crystal & symmetry & method & minimum distance from Ta to its nearest neighbors [Å] & longest Ta–neighbour distance in the first coordination sphere [Å] \\
\hline
monoclinic SrTaH$_7$ (strontium tantalum hydride) & P2$_1$/m, No. 11 & HSE06 & 1.761 & 2.050 \\